Crystal	Symmetry	Case	Functional	Volume [Å³/atom]
InGa2AlAs4	Pmm2	-1.6% biaxial strain in the (001) plane	DFT-r2SCAN	23.7